r²SCAN+rVV10 gives AgCuHgGeTe4 (I-4) a formation energy relative to the convex hull of 8 meV atom⁻¹, a cohesive energy per atom of 2.87 eV per atom, a total density of states (TDOS) at EF of 0.03 per eV per atom, a bare electronic specific heat coefficient γ of 0.64 mJ/(mol K²), a volumetric mass density of 6.64 g/cm³ and a heat of formation with spin-orbit effects included of -0.105 eV per atom.
r²SCAN+rVV10 gives FeNb4S8 (C2/m, no. 12) a formation energy relative to the convex hull of 29 meV atom⁻¹, a cohesive energy per atom of 5.56 eV per atom, a total density of states (TDOS) at EF of 0.39 per eV per atom, a bare electronic specific heat coefficient γ of 12.0 mJ/(mol K²) and a volumetric mass density of 4.87 g/cm³.